DFT results

FeNi3 [P63/mmc] by r²SCAN -> rms displacement at 298 K (Fe, c) 0.066 Å, rms displacement at 298 K (Fe, perpendicular to c) 0.065 Å, rms displacement at 298 K (Ni, c) 0.064 Å, rms displacement at 298 K (Ni, perpendicular to c) 0.064 Å
Ge5F12 [P21/c] by r²SCAN+rVV10 -> rms displacement at 298 K (Ge, a) 0.129 Å, rms displacement at 298 K (Ge, b) 0.131 Å, rms displacement at 298 K (Ge, c) 0.139 Å, rms displacement at 298 K (F, a) 0.147 Å, rms displacement at 298 K (F, b) 0.149 Å, rms displacement at 298 K (F, c) 0.161 Å
Cs2CoSiO4 [Cmc21] by r²SCAN+U -> rms displacement at 298 K (Si, a) 0.087 Å, rms displacement at 298 K (Si, b) 0.121 Å, rms displacement at 298 K (Si, c) 0.101 Å, rms displacement at 298 K (O, a) 0.120 Å, rms displacement at 298 K (O, b) 0.146 Å, rms displacement at 298 K (O, c) 0.126 Å
VSe3 [P21/m] by r²SCAN+rVV10 -> rms displacement at 298 K (V, a) 0.097 Å, rms displacement at 298 K (V, b) 0.092 Å, rms displacement at 298 K (V, c) 0.101 Å, rms displacement at 298 K (Se, a) 0.116 Å, rms displacement at 298 K (Se, b) 0.102 Å, rms displacement at 298 K (Se, c) 0.116 Å
MgB2O4 [Pbcn] by r²SCAN -> rms displacement at 298 K (Mg, a) 0.118 Å, rms displacement at 298 K (Mg, b) 0.100 Å, rms displacement at 298 K (Mg, c) 0.089 Å, rms displacement at 298 K (B, a) 0.087 Å, rms displacement at 298 K (B, b) 0.076 Å, rms displacement at 298 K (B, c) 0.096 Å
EuHBr [P4/nmm] by r²SCAN -> rms displacement at 298 K (Eu, c) 0.123 Å, rms displacement at 298 K (Eu, perpendicular to c) 0.093 Å, rms displacement at 298 K (H, c) 0.161 Å, rms displacement at 298 K (H, perpendicular to c) 0.158 Å, rms displacement at 298 K (Br, c) 0.123 Å, rms displacement at 298 K (Br, perpendicular to c) 0.108 Å
α-Co2SiO4 by r²SCAN+U -> rms displacement at 298 K (Co, a) 0.077 Å, rms displacement at 298 K (Co, b) 0.071 Å, rms displacement at 298 K (Co, c) 0.069 Å, rms displacement at 298 K (Si, a) 0.067 Å, rms displacement at 298 K (Si, b) 0.066 Å, rms displacement at 298 K (Si, c) 0.056 Å
Ba2SiTe2S2 [P21/m] by r²SCAN+rVV10 -> rms displacement at 298 K (Te, a) 0.124 Å, rms displacement at 298 K (Te, b) 0.133 Å, rms displacement at 298 K (Te, c) 0.111 Å, rms displacement at 298 K (S, a) 0.121 Å, rms displacement at 298 K (S, b) 0.101 Å, rms displacement at 298 K (S, c) 0.121 Å
Ag2In2TeSe3 [C2] by r²SCAN+rVV10 -> rms displacement at 298 K (Te, a) 0.167 Å, rms displacement at 298 K (Te, b) 0.133 Å, rms displacement at 298 K (Te, c) 0.148 Å, rms displacement at 298 K (Se, a) 0.146 Å, rms displacement at 298 K (Se, b) 0.143 Å, rms displacement at 298 K (Se, c) 0.141 Å
CsSmS2 [R-3m] by r²SCAN+rVV10 -> rms displacement at 298 K (Cs, c) 0.113 Å, rms displacement at 298 K (Cs, perpendicular to c) 0.135 Å, rms displacement at 298 K (Sm, c) 0.095 Å, rms displacement at 298 K (Sm, perpendicular to c) 0.084 Å, rms displacement at 298 K (S, c) 0.095 Å, rms displacement at 298 K (S, perpendicular to c) 0.095 Å
BaCaGa4O8 [Imm2] by r²SCAN -> rms displacement at 298 K (Ba, a) 0.088 Å, rms displacement at 298 K (Ba, b) 0.092 Å, rms displacement at 298 K (Ba, c) 0.117 Å, rms displacement at 298 K (Ca, a) 0.092 Å, rms displacement at 298 K (Ca, b) 0.085 Å, rms displacement at 298 K (Ca, c) 0.087 Å
fergusonite DyNbO4 by r²SCAN -> rms displacement at 298 K (O, a) 0.083 Å, rms displacement at 298 K (O, b) 0.080 Å, rms displacement at 298 K (O, c) 0.083 Å
GaAl4P5 [Imm2] by r²SCAN -> rms displacement at 298 K (P, a) 0.078 Å, rms displacement at 298 K (P, b) 0.079 Å, rms displacement at 298 K (P, c) 0.079 Å
La2CoInO6 [P21/c] by r²SCAN+U -> rms displacement at 298 K (La, a) 0.071 Å, rms displacement at 298 K (La, b) 0.074 Å, rms displacement at 298 K (La, c) 0.071 Å, rms displacement at 298 K (Co, a) 0.054 Å, rms displacement at 298 K (Co, b) 0.055 Å, rms displacement at 298 K (Co, c) 0.054 Å
BaSnO2 [P21/c] by r²SCAN -> rms displacement at 298 K (Ba, a) 0.120 Å, rms displacement at 298 K (Ba, b) 0.105 Å, rms displacement at 298 K (Ba, c) 0.100 Å, rms displacement at 298 K (Sn, a) 0.090 Å, rms displacement at 298 K (Sn, b) 0.102 Å, rms displacement at 298 K (Sn, c) 0.104 Å
Ta6Zn7 [R-3m] by r²SCAN -> rms displacement at 298 K (Ta, c) 0.057 Å, rms displacement at 298 K (Ta, perpendicular to c) 0.059 Å, rms displacement at 298 K (Zn, c) 0.073 Å, rms displacement at 298 K (Zn, perpendicular to c) 0.067 Å